Simulation summary

We ran DFT (PBEsol) on wurtzite zinc selenide and found that its unit-cell volume (Z = 2) is 89.69 Å³.
When trigonal W2Sn3S6Se4 (space group #156) is calculated with r2SCAN+rVV10, the unit-cell volume (Z = 1) is 333.3 Å³ and the volume per atom is 22.22 Å³.
We ran PBEsol+D3 on tetragonal ordered MgSe0.2Te0.8 (space group #119) and found that its unit-cell volume is 631.3 Å³ and its number of atoms in the cell is 20.
We ran revPBE+D3 on monoclinic SnGeS3 (space group #14) and found that its unit-cell volume is 460.8 Å³ and its number of formula units Z is 4.
We ran DFT (PBEsol) on rhombohedral K5NCl2 (space group #166) and found that its unit-cell volume (hexagonal axes) is 721.6 Å³ and its number of atoms in the cell is 24.
When rhombohedral Na3Ti4F18 (space group #148) is calculated with r2SCAN meta-GGA, the unit-cell volume (hexagonal axes) is 1310 Å³ and the number of atoms in the cell is 75.
We ran r2SCAN+rVV10 on CsAg2PS4 (space group C2) and found that its unit-cell volume (Z = 2) is 396.3 Å³.
When α-SnS (space group Pnma) is calculated with DFT (PBEsol), the unit-cell volume is 187.3 Å³, the number of atoms in the cell is 8 and the volume per atom is 23.41 Å³.
When monoclinic In3AlP3As (space group #8) is calculated with r2SCAN meta-GGA, the unit-cell volume is 398.6 Å³ and the number of atoms in the cell is 16.
When rhombohedral NiFe2TiO6 (space group #146) is calculated with r2SCAN+U, the unit-cell volume (hexagonal axes) is 304.2 Å³ and the number of formula units Z is 3.
We ran DFT (PBE) on omega-phase zirconium and found that its unit-cell volume (3 atoms) is 70.39 Å³.
We ran MEAM (force field) on cubic MnFe (space group #221) and found that its unit-cell volume is 24.03 Å³ and its number of formula units Z is 1.